Computed values

PBEsol gives arsenopyrite-type RuAsS a Ru-site bond length averaged over the 7 nearest neighbours of 2.447 Å.